{"formula": "MgSnO2F2", "sg": "No. 29", "xc": "r2SCAN, harmonic", "vibrational entropy at 298 K by r2SCAN [J/(mol K)]": 110.4, "highest phonon at Γ without the LO shift by r2SCAN [cm⁻¹]": 757, "most imaginary phonon (negative, or 0 if there is none) by r2SCAN [cm⁻¹]": 0, "lowest optical phonon at Γ (negative if imaginary) by r2SCAN [cm⁻¹]": 127, "mean phonon frequency by r2SCAN [cm⁻¹]": 349, "zero-point energy by r2SCAN [meV per atom]": 65.0}
{"formula": "Pd3Cu2As", "sg": "Cmmm", "xc": "r2SCAN", "energy above hull [meV/atom]": 76, "cohesive energy [eV/atom]": 4.00, "states at Fermi level [per eV per atom]": 0.44, "unenhanced Sommerfeld coefficient [mJ/(mol K²)]": 6.24, "density [g/cm³]": 10.29}
{"formula": "Ti2Ni9Zn", "sg": "No. 123", "xc": "r2SCAN", "energy above hull [meV/atom]": 0.0, "cohesive energy [eV/atom]": 4.75, "states at Fermi level [per eV per atom]": 0.50, "unenhanced Sommerfeld coefficient [mJ/(mol K²)]": 14.0, "density [g/cm³]": 8.48}
{"formula": "TiGe", "sg": "P-6m2", "case": "on the lattice of SnGe", "xc": "PBEsol+DMFT", "electronic heat capacity coefficient γ [mJ/(mol K²)]": 11.060}
{"formula": "Cd2MgSeTe2", "sg": "No. 44", "xc": "PBEsol", "lowest optical phonon at the zone centre (negative if imaginary) [cm⁻¹]": 33.48, "mean linear thermal expansion coefficient at 300 K [10⁻⁶/K]": 3.703, "mean Grüneisen parameter at 300 K": 0.376, "heat capacity at constant pressure at 300 K [J/(mol K)]": 143.94, "entropy at 298.15 K [J/(mol K)]": 260.58}
{"formula": "In2VF4", "sg": "Pbam", "xc": "r2SCAN+U", "energy above hull [meV/atom]": 83, "states at Fermi level [per eV per atom]": 0.02, "unenhanced Sommerfeld coefficient [mJ/(mol K²)]": 0.35, "density [g/cm³]": 4.68}
{"formula": "NdTiBi3", "sg": "No. 57", "xc": "PET-OMat, by thermodynamic integration", "melting point by a universal potential [K]": 931, "heat of fusion by a universal potential [kJ/mol]": 59.5, "change of volume on melting by a universal potential [%]": 4.5}
{"formula": "Nb7Au", "sg": "P4/mmm", "xc": "PBEsol+DMFT", "electronic heat capacity coefficient γ [mJ/(mol K²)]": 18.008}